Calculated properties

In1 Lu1 O3 (R3̄) by DFT (r2SCAN) -> unit cell volume (hexagonal axes, Z = 6) 398.6 Å³
Ag1 Zr2 (Fd3̄m) by MEAM (force field) -> conventional cell volume 2075 Å³, number of atoms in the cell 96
Cd6 Hg1 Pb1 Se8 (Pm) by MACE-MPA-0 (machine-learned potential) -> unit cell volume (Z = 1) 506.1 Å³
rock-salt silver(I) chloride (Fm3̄m) by r2SCAN+rVV10 -> unit-cell volume 166.4 Å³, number of formula units Z 4
In2 O1 Sr6 (Fm3̄m) by WC -> conventional cell volume (Z = 4) 1175 Å³
SrAgSi (P63/mmc) by hybrid DFT (HSE06) -> unit cell volume 152.9 Å³, number of atoms in the cell 6
Cd1 Ni6 Ta1 (P4/mmm) by DFT (PBEsol) -> unit cell volume 96.62 Å³, number of formula units Z 1
Sr₂CmNbO₆ (P2₁/c) by DFT (r2SCAN) -> conventional cell volume 292.4 Å³, number of atoms in the cell 20, volume per atom 14.62 Å³
HfCd2 (P63/mmc) by DFT (PBE) -> volume of the conventional unit cell 253.9 Å³, number of formula units Z 4
Mg2 O7 P1 V1 (Cm) by DFT (r2SCAN) -> unit-cell volume 249.0 Å³, number of atoms in the cell 22
Cd2ZnS2Se (I-4m2) by DFT (LDA) -> conventional cell volume (Z = 2) 274.3 Å³
Os1 Rh1 Sb3 Th3 (P3m1) by DFT (r2SCAN) -> unit cell volume (Z = 1) 221.2 Å³
Br2 Hf1 I4 Tl2 (C2/m) by DFT (PBEsol) -> unit cell volume (Z = 2) 645.8 Å³, volume per atom 35.88 Å³
lithium chromium oxide (Cmcm) by DFT (r2SCAN) -> conventional cell volume (Z = 4) 142.7 Å³, volume per atom 8.916 Å³
Rh1 Si2 V5 (P4̄m2) by MACE-MPA-0 (machine-learned potential) -> conventional cell volume (Z = 1) 103.3 Å³
Ba2 O3 Sr2 (Cmm2) by MACE-MPA-0 (machine-learned potential) -> conventional cell volume 422.0 Å³, number of formula units Z 2, volume per atom 30.14 Å³
Pt3 W1 (Pmmm) by hybrid DFT (HSE06) -> unit-cell volume (Z = 1) 60.33 Å³
Mo1 Ni2 Ru2 (I4mm) by r2SCAN+rVV10 -> volume of the unit cell (10 atoms) 126.3 Å³
delafossite CuAlO2 (R-3m) by PBE+U -> cell volume V (hexagonal axes, Z = 3) 124.7 Å³
Ag1 Sr8 (I4/mmm) by MACE-MPA-0 (machine-learned potential) -> cell volume V 884.9 Å³, number of atoms in the cell 18, volume per atom 49.16 Å³
Rh7 Sn6 Zr4 (Im3̄m) by DFT (r2SCAN) -> unit cell volume (34 atoms) 622.5 Å³
C7 Ge1 Si8 (Pm) by PET-OMAD-S (machine-learned potential) -> volume of the unit cell 182.2 Å³, number of atoms in the cell 16
La1 N2 O1 Ta1 (Fmmm) by MACE-MPA-0 (machine-learned potential) -> unit cell volume (Z = 8) 533.0 Å³
tetragonal tantalum metal (P4₂/mnm) by DFT (PBE) -> unit cell volume (30 atoms) 560.2 Å³
chalcopyrite ZGP (I4̄2d) by hybrid DFT (HSE06) -> unit cell volume 322.0 Å³, number of formula units Z 4
Nb3Ti2Se7Te3 (P3m1) by r2SCAN+rVV10 -> unit cell volume 355.2 Å³, number of atoms in the cell 15
Cs1 Mg1 Sb1 Te3 (Cmc2₁) by r2SCAN+rVV10 -> unit-cell volume (Z = 4) 891.4 Å³
In1 Zr2 (P6₃/mmc) by r2SCAN+D3(BJ) -> unit cell volume (6 atoms) 132.0 Å³
ZnMo2O7 (P-1) by DFT (r2SCAN) -> volume of the conventional unit cell 128.3 Å³, number of atoms in the cell 10
Br1 Ca1 Cl2 Na1 (P2₁/m) by r2SCAN+rVV10 -> unit-cell volume (10 atoms) 284.8 Å³, volume per atom 28.48 Å³
Si4 Ta1 Ti3 (Pmmm) by revPBE -> cell volume 122.2 Å³, number of formula units Z 1
Ba2 Lu4 O9 Sr1 (R32) by DFT (r2SCAN) -> unit cell volume (hexagonal axes, 48 atoms) 768.2 Å³, volume per atom 16.00 Å³